DFT results

Compound; Space group; System; Theory; Result
PtCu2Al; Fm-3m; on the lattice of ZrCu2Al; PBEsol; computed band gap 0.00 eV
Ta₃Ir₁₅B₂; Cm; -; PBE; formation enthalpy -0.41 eV atom⁻¹
Li3Sb; Fm-3m; -; PBEsol; min. optical phonon freq. at Γ (imag. as negative) 179.2 cm-1
RbN₃; P4/mmm; -1.5% biaxial strain in the (100) plane; PBEsol; min. optical phonon freq. at Γ (imag. as negative) 95.91 cm-1